[r2SCAN meta-GGA] orthorhombic Ti2AuGa (No. 63): cell volume = 261.3 Å³, number of formula units Z = 4
[BLYP] monoclinic Mg4ZnS3Se2 (No. 8): cell volume (20 atoms) = 506.3 Å³
[DFT (PBEsol)] orthorhombic GeSiO4 (No. 20): cell volume = 350.0 Å³, number of formula units Z = 4
[rSCAN] RuSn2 (Fm-3m): cell volume = 255.1 Å³, number of atoms in the cell = 12
[DFT (PBEsol)] alpha-CuGaO2: cell volume (hexagonal axes) = 131.3 Å³, number of formula units Z = 3
[PET-MAD-S 1.6 (machine-learned potential)] orthorhombic BaHfSe3 (No. 38): cell volume (10 atoms) = 283.1 Å³
[HISS] monoclinic Pb3SnS4 (No. 12): cell volume (16 atoms) = 413.8 Å³
[r2SCAN meta-GGA] tetragonal Ni4Be2Zn2Si (No. 107): cell volume = 187.6 Å³, number of formula units Z = 2, volume per atom = 10.42 Å³